Formula & Space group & Method & Result \\
\hline
V3Ir2Pt & No. 123 & DFT-r2SCAN & states at Fermi level with spin-orbit coupling 0.90 per eV per atom; cohesive energy with spin-orbit coupling 5.89 eV/atom \\
ordered CdSe0.2Te0.8 & No. 160 & PET-OMat-S (machine-learned potential) & lowest optical phonon at the zone centre (negative if imaginary) 21.02 cm⁻¹ \\